Computed values

ordered Cd0.5Zn0.5S (P-4m2, no. 115), +1.6% biaxial strain in (110), no Poisson relaxation by GGA-PBEsol -> mean distance to the nearest neighbour 2.429 Å, shortest distance from Cd to its first shell of neighbours 2.532 Å, longest distance from Cd to its first shell of neighbours 2.537 Å
strontium ruthenium oxide (SrRuO3) (C2/m, no. 12) by r2SCAN meta-GGA -> mean on site force constant (Sr) 123 N/m, mean on site force constant (Ru) 566 N/m, mean on site force constant (O) 208 N/m
strontium rhodium oxide (SrRhO3) (Pnma, no. 62) by r2SCAN meta-GGA -> volume 12.1 Å³ per atom
Gd-Co-Zn compound Gd2Co3Zn14 (R-3m, no. 166) by r2SCAN meta-GGA -> bulk modulus 101 GPa
CrAsSe4 (C2/m, no. 12), at 300 kelvin by r²SCAN+rVV10 -> frequency below which heat is carried in 100 nm grains (50%) 65 cm-1, frequency below which heat is carried in 100 nm grains (90%) 128 cm-1
Fm-3m PtSn2(111) on I-42d MgSiAs2(100) by r²SCAN+rVV10 -> shortest distance across 2.38 Å, interface dipole -0.26 eV
La4O4SeS2 (Amm2), at 600 K by r2SCAN meta-GGA -> lattice thermal conductivity 3.1 W/(m K), isotopically pure lattice thermal conductivity 3.1 W/(m K), lattice thermal conductivity in 100 nm grains 2.4 W/(m K), lattice thermal diffusivity 1.6 mm²/s, isochoric heat capacity 1.95 MJ/(m³ K), heat capacity weighted anharmonic linewidth percent of frequency 3.9
Y3Fe6CoNi2 (R-3m) by r2SCAN meta-GGA -> formation energy -0.09 eV per atom
WRh4 (I4/m) by PET-OMat-S (machine-learned potential) -> lowest optical phonon at the zone centre (negative if imaginary) 125.7 cm⁻¹
86.4ZrO2·13.6Y2O3 glass by r²SCAN+rVV10 (remark: a learned potential made the glass) -> density 5.38 g/cm³
bismuth tungsten oxide (Bi2WO6) (C2/m, no. 12), uniaxial [010] strain of -4.5% by GW (G0W0@r²SCAN) -> computed smallest direct gap 3.408 eV
Cr2CoIr (Pmm2) by r2SCAN meta-GGA -> states at Fermi level with spin-orbit coupling 0.67 per eV per atom, cohesive energy with spin-orbit coupling 4.49 eV/atom